Computed values

Formula & Symmetry & Method & Result & measured \\
\hline
TaNb₄ & No. 2 & PBEsol+DMFT & electronic specific-heat coefficient γ 17.450 mJ/(mol K²) & Nb0.8Ta0.2 (alloy, Im-3m): Sommerfeld coefficient 7.25 mJ/(mol K²) \\
SrNi₂Ge₂ & No. 139 & PBEsol+DMFT & electronic specific-heat coefficient γ 8.575 mJ/(mol K²) & - \\
SrCo₂Zn₉ & No. 141 & DFT (r2SCAN) & E_hull 65 meV atom⁻¹; cohesive energy (E_coh) 2.17 eV per atom; density of states at the Fermi energy 0.44 per eV per atom; bare electronic specific heat coefficient γ 12.5 mJ/(mol K²); crystallographic density Dx 7.13 g/cc & - \\
Y₆Rh₂Te₃S & No. 12 & r2SCAN+rVV10 & E_hull 49 meV atom⁻¹; cohesive energy (E_coh) 5.46 eV per atom; density of states at the Fermi energy 0.52 per eV per atom; bare electronic specific heat coefficient γ 14.9 mJ/(mol K²); crystallographic density Dx 6.14 g/cc; spin-orbit-corrected formation energy per atom -1.430 eV per atom & - \\
TiWAl & No. 63 & PBEsol+DMFT & electronic specific-heat coefficient γ 4.869 mJ/(mol K²) & - \\
CsFe2P2 & I4/mmm & PBEsol+DMFT & electronic specific-heat coefficient γ 11.235 mJ/(mol K²) & - \\
Pt₂Pd₂CoNi₃ & No. 12 & PBEsol+DMFT & electronic specific-heat coefficient γ 114.40 mJ/(mol K²) & - \\
ZrPd5Au6 & Cmmm & DFT (r2SCAN) & E_hull 42 meV atom⁻¹; cohesive energy (E_coh) 4.21 eV per atom; density of states at the Fermi energy 0.41 per eV per atom; bare electronic specific heat coefficient γ 11.6 mJ/(mol K²); crystallographic density Dx 15.08 g/cc; spin-orbit-corrected formation energy per atom -0.328 eV per atom & - \\